Simulation summary

compound & space group & theory & volume [Å³ per atom] \\
\hline
RbGdBeF6 & P21/m & r2SCAN & 14.1 \\